{"compound": "Si(001) with a EuSi2 overlayer, with segregated Sc", "method": "r2SCAN with HSE06 band edges", "remark": "this method failed its lab check", "electron injection barrier [eV]": 0.41, "hole injection barrier [eV]": 0.71}
{"compound": "hexagonal Re(10-10)/triclinic Te3SeO8(001)", "method": "r2SCAN+rVV10 with HSE06 band edges", "remark": "this method failed a lab check: a barrier's change between two metals on one substrate", "electron injection barrier [eV]": 3.02, "hole injection barrier [eV]": 0.897}
{"compound": "tetragonal CoSn2(101)/trigonal AgScSe2(10-10)", "method": "r2SCAN+rVV10 with HSE06 band edges", "remark": "this method failed a lab check: a barrier's change between two metals on one substrate", "electron injection barrier [eV]": 0.42, "hole injection barrier [eV]": 0.93}
{"compound": "Ir on GaSb(001)", "method": "r2SCAN with HSE06 band edges", "remark": "this method failed a lab check: a barrier's change between two contacts on one III–V crystal; this method failed a lab check: a barrier's change between two nitrides or other such compounds on Si or Ge", "electron injection barrier [eV]": 0.577, "hole injection barrier [eV]": -0.0394}